DFT results

compound, symmetry, theory, result
C2 Cl6 S7, #2, r2SCAN+rVV10, unit cell volume (30 atoms) 738.9 Å³
Ga1 Zn4, #12, PET-OMAD-S (machine-learned potential), unit cell volume 148.6 Å³; number of atoms in the cell 10; volume per atom 14.86 Å³
LaPd2Au2Ag, Imm2, r2SCAN, unit cell volume 232.7 Å³; number of atoms in the cell 12
Ge3 Si1, #166, PET-MAD-S 1.6 (machine-learned potential), unit cell volume (hexagonal axes) 531.6 Å³; number of formula units Z 6
Al2 N1, #166, rVV10, "unit cell volume (hexagonal axes, 18 atoms) 202.8 Å³"
Ca2Mg3Pd2, C2/m, HISS, unit cell volume (14 atoms) 327.1 Å³; volume per atom 23.36 Å³
Ba2 Ca4 Sr5, #12, r2SCAN, unit cell volume 1155 Å³; number of formula units Z 2; volume per atom 52.52 Å³
Be6 Cr6 Hf1, #71, r2SCAN, unit cell volume 301.6 Å³; number of formula units Z 2
O2 Pb3, #11, r2SCAN+rVV10, unit cell volume 1801 Å³; number of atoms in the cell 80
Hf2 Rh1 Ru1, #225, r2SCAN, unit cell volume 272.2 Å³; number of atoms in the cell 16; volume per atom 17.01 Å³
C1 Nb1 Zr2, #194, PET-OMat-S (machine-learned potential), unit cell volume (8 atoms) 139.1 Å³
MnFe2Pt, I4/mmm, r2SCAN, unit cell volume 106.6 Å³; number of formula units Z 2; volume per atom 13.32 Å³
NiGeSb, R-3m, PBEsol, "unit cell volume (hexagonal axes, 18 atoms) 340.7 Å³"
AgPbLaTeO6, F-43m, PBE, unit cell volume 589.4 Å³; number of atoms in the cell 40
CaAgAsO4, Cmcm, optB88-vdW, unit cell volume (Z = 4) 399.3 Å³
In2 Mg6 N1, #225, r2SCAN+D3(BJ)-ATM+SOC, unit cell volume 677.5 Å³; number of formula units Z 4
C1 Zr2, #164, r2SCAN, unit cell volume 52.39 Å³; number of atoms in the cell 3
Co1 Ni2 Si3 Zr3, #156, PBE, unit cell volume (Z = 1) 151.1 Å³; volume per atom 16.79 Å³
C5 Ru1 Se5, #15, rVV10, unit cell volume 1105 Å³; number of atoms in the cell 44; volume per atom 25.11 Å³
Ba5 Ca1, #123, PET-OMat-S (machine-learned potential), unit cell volume (Z = 1) 360.9 Å³
Au3 In1 Sb1, #59, PET-MAD-S 1.6 (machine-learned potential), unit cell volume 214.2 Å³; number of atoms in the cell 10; volume per atom 21.42 Å³
Si4N4SO, Cm, SevenNet-l3i5 (machine-learned potential), unit cell volume (Z = 2) 255.9 Å³
Pt1 S3 Sn1 Te1, #156, LDA, unit cell volume 127.3 Å³; number of atoms in the cell 6
C1 N3 Ti4, #221, PBEsol, unit cell volume (8 atoms) 75.40 Å³
C1 Cu1 N1 O1, #160, PBEsol, "unit cell volume (hexagonal axes, 12 atoms) 142.9 Å³"
F7 Fe2 K1, #139, r2SCAN, unit cell volume (20 atoms) 241.8 Å³
InGa5ScP7, R3m, SG4, "unit cell volume (hexagonal axes, Z = 3) 899.1 Å³"
Bi1 Li1 O6 Ti1 Zr1, #8, r2SCAN, unit cell volume (Z = 2) 289.6 Å³; volume per atom 14.48 Å³
hexagonal HfB2, -, AM05, unit cell volume 29.24 Å³; number of formula units Z 1; volume per atom 9.746 Å³
S1 Sb2 Sc3, #71, r2SCAN, unit cell volume (12 atoms) 274.1 Å³
Rh6 Ti1 W1, #187, PBEsol, unit cell volume (8 atoms) 110.2 Å³
Sr4Mg3Ag, P4/mmm, r2SCAN, unit cell volume 279.2 Å³; number of atoms in the cell 8